r²SCAN+U gives ilmenite CoMnO3 a formation energy of -1.68 eV/atom.